First-principles data

| compound | symmetry | theory | remark | result |
|---|---|---|---|---|
| Li4 Na2 S8 Sb1 V1 | P-4m2 | r²SCAN+rVV10 | - | volume of the conventional unit cell 374.4 Å³; number of formula units Z 1; volume per atom 23.40 Å³ |
| Hg2 K1 Mo2 Nb1 Se4 Te2 | Cm | DFT (r2SCAN) | - | volume of the conventional unit cell (24 atoms) 601.2 Å³; volume per atom 25.05 Å³ |
| BaMgAsH | P4/nmm | DFT (LDA) | - | volume of the conventional unit cell 173.1 Å³; number of formula units Z 2 |
| TaWCr2C4 | C2/m | DFT (r2SCAN) | doubtful | volume of the conventional unit cell (Z = 2) 159.8 Å³; volume per atom 9.988 Å³ |